Calculated properties

## a-Si0.34Nb0.33Ta0.28Pb0.05Ox
r2SCAN+rVV10 results
remark: a learned potential made the glass
optical relative permittivity ε_opt: 3.56
static dielectric constant ε0: 13.2

## MAX-phase V2GeC
BLYP results
formation energy per atom: -0.38 eV atom⁻¹